Calculated properties

Task: estimate the r2SCAN+D3(BJ)-ATM result for Li2MgBr2Cl2 [No. 65].
Answer: unit cell volume (14 atoms) 293.6 Å³

Q: What does r²SCAN give for Ti4NbN5 [No. 139]?
A: The volume of the conventional unit cell is 195.2 Å³ and the number of formula units Z is 2.

Task: estimate the r²SCAN result for Ta2Mo3 [No. 166].
Answer: cell volume V (hexagonal axes) 247.2 Å³ and number of atoms in the cell 15

Q: What does LDA give for rocksalt YAs [No. 225]?
A: The volume of the unit cell (Z = 4) is 184.5 Å³ and the volume per atom is 23.07 Å³.

Task: estimate the GGA-PBE result for SmFe2SiC [Cmcm].
Answer: cell volume 273.0 Å³ and number of atoms in the cell 20

Q: What does r²SCAN give for Ca2Pd2Sn3Ge [No. 8]?
A: The cell volume is 356.3 Å³, the number of formula units Z is 2 and the volume per atom is 22.27 Å³.

Task: estimate the r²SCAN result for Li6AsSb [P-6m2].
Answer: volume of the unit cell 144.3 Å³ and number of atoms in the cell 8

Task: estimate the r²SCAN result for CdZn4O5 [Cmc21].
Answer: volume of the unit cell 504.0 Å³, number of atoms in the cell 40 and volume per atom 12.60 Å³